First-principles data

At the DFT-LDA level, CaZn3Au4 (#123) shows a N(E) within ~0.2 eV of EF of 0.311 states/eV per atom.
At the PBEsol with the gap of HSE06, with independent particles level, BaSrZnMoO6 (#216) (gap: HSE06, wavelength: 248, period: 100, width: 30, height: 150) shows an optical constant n of the film at a wavelength of 248 nm of 3.04 and a film k at 248 nm of 0.98.
According to r2SCAN+rVV10, MgBr2·9H2O (C2/c) has an average Mg Bader charge of 1.78 e, an average O Bader charge of -1.28 e, an average H Bader charge of 0.62 e and an average Br Bader charge of -0.72 e.
According to DFT (PBEsol), VIr2Zn (#123) (+1% biaxial strain in the (001) plane) has a lowest optical-branch frequency at the BZ center (negative for an imaginary mode) of 88.25 cm^-1.
At the r2SCAN with HSE06 band edges level, Sb on Te's site in MgGeTeO6 (P-31c) (in equilibrium with the phases into which the crystal would decompose) (remark: further charges may be stable) shows a formation energy E_f of the defect with charge 0 for a Fermi level at the top of the valence band of 2.04 eV and a formation energy E_f of the defect with charge -1 for a Fermi level at the top of the valence band of 3.76 eV.
According to r2SCAN meta-GGA, Zn3(PO4)2 (#14) has an average Zn Bader charge of 1.43 e, an average P Bader charge of 3.87 e and an average O Bader charge of -1.51 e.
At the r2SCAN with spin–orbit coupling level, Cu2SiSe2S (Cmc21) (remark: The undoped crystal's own electrons and holes change the coefficient by 10 μV/K or more up to 10¹⁸ per cm³ at 900 K, and the second set's often at heavier doping and lower temperature too. Those values hang on the gap, and on giving electrons and holes the same relaxation time. r2SCAN usually makes a gap too narrow. HSE06 gives these bands a gap of 1.87 eV) shows an undoped Seebeck coefficient at 600 K in the density-of-states scattering model of -667 μV K⁻¹ and an undoped Seebeck coefficient at 900 K in the density-of-states scattering model of -354 μV K⁻¹.
According to r2SCAN+U, Ce2Ta2O7Cl2 (C2/m) has an effective electron mass in the b direction of 1.1 m_e, an electron effective mass at 2° from the c axis of 9.6 m_e and an electron eff. mass (2° off the (100) normal) of 22 m_e.
At the PET-OMat-S (machine-learned potential) level, VNi (#123) shows a bulk modulus B of 193 GPa.
According to r2SCAN meta-GGA, TlCrTeO6 (#163) has an energy above the convex hull of 0.0 meV per atom, a cohesive energy (E_coh) of 4.18 eV/atom, a density ρ of 7.35 g/cm3 and a spin-orbit-corrected formation energy per atom of -1.398 eV/atom.
According to r2SCAN meta-GGA, Sr2OTe (P4/nmm) has a magnetic moment per atom of 0.00 μ_B/atom.
At the Stillinger-Weber (force field) level, CdHg3ZnSe5 (#44) shows a lowest optical-branch frequency at the BZ center (negative for an imaginary mode) of 36.65 cm^-1.